Calculated properties

trigonal CaZn2P2 (P-3m1) was studied in r²SCAN+rVV10, without spin-orbit coupling, averaged at 300 K, over all directions, where its average hole effective mass equals 0.39 m_0. Within a calculation of effective masses (r²SCAN on HSE06+D3's structure, without spin-orbit coupling), orthorhombic Sc2TeSe2 (Immm) is found to have an average hole effective mass of 0.26 m_0, a hole effective mass in the lightest direction of 0.14 m_0, a largest principal effective mass of holes of 0.49 m_0, a hole density-of-states effective mass of 0.29 m_0, an energy separation between the highest and second-highest valence bands at the VBM k-point of 0.19 eV and a minimum splitting between the top two valence bands near the VBM of 0.13 eV. tetragonal zinc cyanamide (I-42d) was studied in r²SCAN+rVV10, without spin-orbit coupling, averaged at 300 K, over all directions, where its average hole effective mass equals 2.14 m_0.